Calculated properties

With r2SCAN meta-GGA, we obtain for CrPt₆In (space group P4/mmm, No. 123) a magnetic moment per formula unit of 2.81 μB.
With DFT (PBEsol), we obtain for Heusler Cu₂CoSn a magnetic moment of 0.00 μB/formula unit.
With DFT (PBEsol), we obtain for Hf₈Tl₂Al₂N₅ (space group P-3m1, No. 164) a net magnetic moment of 0.00 μB per formula unit.
With r2SCAN meta-GGA, we obtain for GdRh₂Zn (space group Fm-3m, No. 225) a total spin moment of 7.14 μB/formula unit.
Calculations on Ga₃Sb₁₇ (space group Cm, No. 8) with r2SCAN+rVV10 yield a total magnetic moment per formula unit of 0.00 μB.
With SCAN, we obtain for Cu3Au-type Ni₃Mn a total magnetic moment per formula unit of 5.53 μB.
With SCAN+rVV10, we obtain for MgV2O4 (space group R3m) (remark: not the ground state) a total spin moment of 4.00 μB/formula unit.
With r2SCAN+SOC, we obtain for TaFe₂Pt (space group P4/mmm, No. 123) (remark: another spin order may be lower) a net magnetic moment per formula unit of 2.94 μB.
With r2SCAN+rVV10, we obtain for CsNbTe3 (space group Pnna) a magnetic moment of 0.00 μB per formula unit.
With r2SCAN meta-GGA, we obtain for Au₂MnSiO₄ (space group Pc, No. 7) (remark: another spin order may be lower) a net moment of 5.00 μB/formula unit.
With DFT (PBEsol), we obtain for Mn₂Ge (space group I4/mmm, No. 139) a magnetic moment of 3.84 μB/formula unit.
With DFT (PBEsol), we obtain for SrMn₂As₂ (space group P-3m1, No. 164) a total magnetic moment of 0.00 μB/formula unit.
With OFR2, we obtain for terbium sesquioxide (space group P-3m1, No. 164) (remark: other calculations of this phase find no net moment) a total magnetic moment of 12.0 μB per formula unit.
Calculations on DyPdSb (space group P6₃mc, No. 186) with r2SCAN meta-GGA (remark: 4f moments left out) yield a net moment of 0.00 μB per formula unit.
Calculations on SrCoO₂F (space group Imma, No. 74) with r2SCAN+U yield a net moment of 0.00 μB per formula unit.
With r2SCAN meta-GGA, we obtain for MnNiSn₄ (space group I422, No. 97) (remark: another spin order may be lower) a net moment of 2.98 μB/formula unit.
With r2SCAN+rVV10, we obtain for K₃Au₃Br₈ (space group C2/c, No. 15) a net moment of 0.00 μB/formula unit.
With r2SCAN meta-GGA, we obtain for Sr₂ZnSbP (space group Cmc2₁, No. 36) a net moment per formula unit of 0.00 μB.
With r2SCAN+U+rVV10, we obtain for CrVO5 (space group P21/m) a total spin moment per formula unit of 0.00 μB.
Calculations on K₂Na(BF₄)₃ (space group P2₁2₁2₁, No. 19) with r2SCAN+rVV10 yield a magnetic moment of 0.00 μB/formula unit.
With PBE+U, we obtain for CaCrSiO₅ (space group C2/c, No. 15) a total spin moment of 2.0 μB per formula unit.
With r2SCAN+U+rVV10, we obtain for Fe₂V₃O₈ (space group Cmc2₁, No. 36) a net magnetic moment of 0.00 μB per formula unit.
With r2SCAN meta-GGA, we obtain for KTa3O8 (space group P21/c) a total magnetic moment of 0.00 μB per formula unit.
With r2SCAN+rVV10, we obtain for chalcopyrite ZnSiAs2 (space group I-42d) a magnetic moment of 0.00 μB/formula unit.